Simulation summary

HSE06 run on X1-Tb2SiO5 finished: volume of the unit cell (32 atoms) = 403.8 Å³
HSE06+D3 run on TiSn3S2Se6 [Cm] finished: volume of the unit cell = 600.3 Å³, number of formula units Z = 2